Simulation summary

| Compound | Symmetry | Theory | Result |
|---|---|---|---|
| AlIn2N3 | No. 44 | PBEsol | unit cell volume 163.3 Å³; number of formula units Z 2 |
| In2Al6N | No. 225 | TM | unit cell volume 588.5 Å³; number of atoms in the cell 36; volume per atom 16.35 Å³ |
| GaAl4Sb2As3 | R3m | PBEsol | unit cell volume (hexagonal axes, 30 atoms) 758.0 Å³; volume per atom 25.27 Å³ |
| Ni2Fe5Mn | No. 139 | r²SCAN | unit cell volume 188.7 Å³; number of atoms in the cell 16 |
| Pt2SrAs2 | No. 14 | r²SCAN | unit cell volume (20 atoms) 400.4 Å³ |
| In7Pd16Th6 | No. 225 | r²SCAN | unit cell volume (116 atoms) 2336 Å³ |
| MoTeSe | No. 62 | r2SCAN+D4 | unit cell volume (12 atoms) 284.3 Å³ |
| K2Zn(CN)4 | Fd-3m | revPBE+D3 | unit cell volume (88 atoms) 2038 Å³ |
| α-dicobalt diphosphate | No. 14 | r2SCAN+U | unit cell volume 487.1 Å³; number of atoms in the cell 44 |
| Mn2Ge | No. 194 | rev-vdW-DF2 | unit cell volume 75.12 Å³; number of formula units Z 2 |
| CaTl2Se2 | No. 166 | r2SCAN+rVV10 | unit cell volume (hexagonal axes) 444.8 Å³; number of formula units Z 3 |
| tetragonal rutile vanadium(IV) oxide | - | LDA | unit cell volume (6 atoms) 55.97 Å³; volume per atom 9.329 Å³ |
| GaInPSb | No. 25 | MACE-MPA-0 (machine-learned potential) | unit cell volume 112.0 Å³; number of formula units Z 1 |
| CuBS2 | No. 14 | r²SCAN | unit cell volume 236.2 Å³; number of formula units Z 4 |
| Pd5O2F6 | No. 111 | r²SCAN | unit cell volume (Z = 1) 178.1 Å³; volume per atom 13.70 Å³ |
| Y4N3 | I4/mmm | vdW-DF2 | unit cell volume 250.3 Å³; number of formula units Z 2 |
| arsenic(III) oxychloride | No. 14 | r2SCAN+D4 | unit cell volume (Z = 4) 266.9 Å³; volume per atom 22.24 Å³ |
| Zn2SeTe | No. 156 | Stillinger-Weber (force field) | unit cell volume 307.2 Å³; number of formula units Z 3; volume per atom 25.60 Å³ |
| GeAs4S8 | No. 216 | r²SCAN | unit cell volume 1183 Å³; number of atoms in the cell 52 |
| zirconium disulphide | No. 29 | GFN1-xTB (tight binding) | unit cell volume 244.5 Å³; number of atoms in the cell 12; volume per atom 20.37 Å³ |
| Al4ScY3O12 | No. 6 | PBEsol | unit cell volume 198.7 Å³; number of atoms in the cell 20 |
| AgZn | R-3m | LDA | unit cell volume (hexagonal axes) 89.02 Å³; number of formula units Z 3 |
| PtNa2O3 | No. 12 | r²SCAN | unit cell volume (Z = 4) 268.3 Å³ |
| Co4W2NbZrTa4 | No. 38 | r2SCAN+SOC | unit cell volume (24 atoms) 365.7 Å³ |